{"compound": "Tl₃TmU₃O₁₂", "space_group": "No. 166", "system": "temperature: 300", "method": "r2SCAN", "r2SCAN-BTE phonon thermal conductivity at 300 K, maximised over all directions [W m⁻¹ K⁻¹]": 3.28, "isotropic average of the lattice thermal conductivity tensor at 300 K without isotopic disorder (phonon Boltzmann equation, r2SCAN meta-GGA) [W m⁻¹ K⁻¹]": 3.15, "4-phonon to total scattering rate ratio for heat-carrying modes (phonon BTE, r2SCAN, 300 K) [%]": 12, "mean free path above which phonons carry half of the heat at 300 K (Boltzmann transport, r²SCAN) [nm]": 8.1}
{"compound": "ScAlO₃", "space_group": "No. 160", "system": "temperature: 300", "method": "r2SCAN", "r2SCAN-BTE phonon thermal conductivity at 300 K, maximised over all directions [W m⁻¹ K⁻¹]": 22.42, "isotropic average of the lattice thermal conductivity tensor at 300 K without isotopic disorder (phonon Boltzmann equation, r2SCAN meta-GGA) [W m⁻¹ K⁻¹]": 21.15, "4-phonon to total scattering rate ratio for heat-carrying modes (phonon BTE, r2SCAN, 300 K) [%]": 4, "mean free path above which phonons carry half of the heat at 300 K (Boltzmann transport, r²SCAN) [nm]": 55.7}
{"compound": "CaBiO₂Br", "space_group": "No. 63", "system": "temperature: 300", "method": "r2SCAN", "r2SCAN-BTE phonon thermal conductivity at 300 K, maximised over all directions [W m⁻¹ K⁻¹]": 4.57, "isotropic average of the lattice thermal conductivity tensor at 300 K without isotopic disorder (phonon Boltzmann equation, r2SCAN meta-GGA) [W m⁻¹ K⁻¹]": 2.95, "4-phonon to total scattering rate ratio for heat-carrying modes (phonon BTE, r2SCAN, 300 K) [%]": 14, "mean free path above which phonons carry half of the heat at 300 K (Boltzmann transport, r²SCAN) [nm]": 7.1}